Computed values

r2SCAN meta-GGA gives the (110) facet of barium platinum oxide (Ba₂PtO₃) (space group Immm, No. 71) (terminated by Ba₂PtO₂ over O, from the bulk band edges) a surface electron affinity (EA) of 2.79 eV.
r2SCAN meta-GGA gives an ordered Ge₀.₁₂₅Si₀.₈₇₅(111) slab (space group P-43m, No. 215) (terminated by GeSi₃ over 4 Si, from the bulk band edges) a surface electron affinity (EA) of 4.36 eV.
r2SCAN meta-GGA gives the (111) facet of strontium niobium oxide (Sr₆NbO₈) (space group Fm-3m, No. 225) (terminated by half a layer of Sr over O, from the bulk band edges) a surface electron affinity (EA) of 2.18 eV.
HSE06 hybrid DFT predicts that an ordered In₀.₂₅Al₀.₇₅N(001) slab (space group Cm, No. 8) (terminated by In over N, from the bulk band edges) has a surface electron affinity (EA) of 1.30 eV.
HSE06 hybrid DFT gives a C₄H₅LiO₂(40-1) slab (space group C2/c, No. 15) (terminated by H (out of H₂C) over HC (out of H₂C) and LiH₂C₂O, from the bulk band edges) a surface electron affinity (EA) of 1.87 eV.
r²SCAN+U gives the (111) facet of nickel oxide (Ni₃O₄) (space group Cmmm, No. 65) (terminated by Ni over O, from the bulk band edges) a surface electron affinity (EA) of 4.46 eV.
r2SCAN meta-GGA predicts that a ZnCd₃Se₃Te(010) slab (space group Cm, No. 8) (slab thickness = 8.6 Å) has a surface electron affinity (EA) of 3.91 eV.
HSE06 hybrid DFT gives the (010) facet of strontium calcium copper oxide (Sr₃CaCu₄O₈) (space group Pmmm, No. 47) (terminated by Cu₄O₄ over Sr₃CaO₄, from the bulk band edges) a surface electron affinity (EA) of 4.08 eV.
HSE06 hybrid DFT predicts that the (101) surface of CuRuF7 (space group Imma) (ending in F over Cu, from the bulk band edges) has a surface electron affinity (EA) of 7.73 eV.
HSE06 hybrid DFT gives the (10-11) surface of Cu2InGaO4 (space group P-3m1) (ending in half a plane of In over O, from the bulk band edges) a surface electron affinity (EA) of 3.17 eV.
r2SCAN meta-GGA predicts that a CdCu₂GeSe₃S(001) slab (space group Cm, No. 8) (terminated by half a layer of Cu over 2 Se, from the bulk band edges) has a surface electron affinity (EA) of 4.43 eV.
HSE06 hybrid DFT gives an AgBS₂(103) slab (space group I-42d, No. 122) (terminated by Ag over S, from the bulk band edges) a surface electron affinity (EA) of 3.09 eV.